Q: What does the study of adsorption in HSE06+D4 (starting from r²SCAN's structures) give for rock salt titanium(IV) carbide(100) surface (Fm-3m, #225)?
A: The adsorption energy of H by HSE06+D4 is -0.70 eV, the adsorption energy of N by HSE06+D4 is 0.06 eV and the adsorption energy of H less that of N by HSE06+D4 is -0.77 eV.